Calculations on Na2InScSeS3 [Pm, no. 6] with MACE-MPA-0 (machine-learned potential) yield a unit-cell volume (8 atoms) of 175.5 Å³ and a volume per atom of 21.94 Å³.